Simulation summary

hexagonal Hf2N2Se (space group P63/mmc, hexagonal) (-1.6% (0001) biaxial strain) was studied in mBJ, where its conduction-band effective mass equals 0.43 m₀.